Simulation summary

La3Co2Ge7 (space group Cmmm) was studied in r2SCAN, where its single-crystal elastic constant C44 equals 43.4 GPa, its single-crystal elastic constant C55 equals 64.7 GPa and its single-crystal elastic constant C66 equals 45.4 GPa.
Within HSE06 + SOC, electrons in SrYAgSe2S (space group Cmcm) is found to have a thermopower at 900 K for a doping level of 1e+18 cm⁻³ of -594 uV/K, a thermopower at 900 K for a doping level of 1e+19 cm⁻³ of -396 uV/K, a thermopower at 900 K for a doping level of 1e+20 cm⁻³ of -210 uV/K and a thermopower at 900 K for a doping level of 1e+21 cm⁻³ of -74 uV/K.
zirconium tungstate (space group C2/m) (calculated at 300 K) was studied in r2SCAN+rVV10, where its percentage ratio of third-order to harmonic forces under classical thermal sampling equals 14, its four-phonon scattering as a percentage of all scattering of heat-carrying phonons equals 14 and its percentage of lattice thermal conductivity from wave-like tunnelling equals 11.
C15H10MnO7 (space group C2/c) was studied in r2SCAN+rVV10 shifted to the HSE06 gap, where its calculated optical absorption onset relative to E_g equals 0.03 eV, its photon energy at which the direct absorption coefficient reaches 10 μm⁻¹ equals 3.65 eV, its α_dir(589 nm) equals 0.00 per μm and its limiting efficiency of a 0.5-micrometre-thick solar cell based on the direct absorption spectrum equals 8.1 %.
The (001) surface of La5AgZn4 (space group P4/mmm) (ending in half a plane of Ag over La) was studied in r2SCAN, where its surface formation energy equals 0.98 J/m2.
Within HSE06, SrYAl3O7 (space group Cmm2) is found to have a clamped-ion dielectric permittivity ε(∞) of 2.95, an index of refraction (n) of 1.72, a birefringence Δn of 0.026, a sub-bandgap reflectance of 0.070 and an α_el of 14.6 Å³ per formula unit.
A thin film exposing the (001) face of Au5Ag6Ga (approximately 12 Å in thickness, {110}-oriented in the parent tetragonal frame, lithium in place of the outermost silver) was studied in BEEF-vdW (remark: doubtful), where its DOS within ~0.2 eV of E_F equals 0.312 states/eV per atom.
Cs4LaI7 (space group C2/m) was studied in r2SCAN+rVV10, where its energy above the convex hull equals 68 meV/atom, its crystal binding energy relative to isolated atoms equals 3.20 eV per atom, its mass density equals 4.04 g/cm3 and its energy of formation including the spin-orbit interaction equals -1.724 eV per atom.
TiFe2Rh (space group F-43m) was studied in r2SCAN, where its reflectance at a wavelength of 450 nm equals 56 %, its reflectance at a wavelength of 550 nm equals 57 %, its reflectance at a wavelength of 633 nm equals 59 % and its reflectance at a wavelength of 650 nm equals 59 %.
Within r2SCAN+U+rVV10, TlIn2CrCl6 (space group P21/c) is found to have a magnitude of the spin contribution to the chromium magnetic moment in the presence of SOC of 2.74 Bohr magnetons and a net spin magnetic moment including spin–orbit interaction of 3.00 μB per formula unit.
Nb2Pd (space group Fmmm) (+0.5% biaxial strain in the (100) plane) was studied in HSE12s, where its softest optical mode frequency at q = 0 (negative if unstable) equals 76.42 cm⁻¹.
YPtGa (space group Pnma) was studied in r2SCAN, where its ρλ along the worst axis equals 22.4 ×10⁻¹⁶ Ω m².
KSrPmBr6 (space group P-31c) was studied in r2SCAN+rVV10, where its energy separation ΔE to the next valence band equals 0.01 eV.
Ag2InGaS4 (space group I-4) was studied in r2SCAN (remark: signs depend on the cell's orientation), where its lattice contribution to the linear electro-optic coefficient r41 equals -1.79 pm/V, its lattice contribution to the linear electro-optic coefficient r63 equals -1.72 pm/V, its lattice contribution to the linear electro-optic coefficient r51 equals -0.03 pm/V and its lattice contribution to the linear electro-optic coefficient r13 equals -0.09 pm/V.
MgPdO3 (space group R3c) was studied in r2SCAN, where its maximum phonon frequency equals 654 cm⁻¹, its maximum longitudinal phonon frequency at the Gamma point equals 654 cm⁻¹, its average phonon wavenumber equals 407 cm⁻¹, its Debye temp. (from avg. phonon frequency) equals 780 K, its largest phonon DOS gap equals 49 cm⁻¹ and its E_ZPE equals 75.6 meV/atom.
Within HSE06, Ba2AcNpN4 (space group P2/m) is found to have a calculated E_gap of 0.00 eV.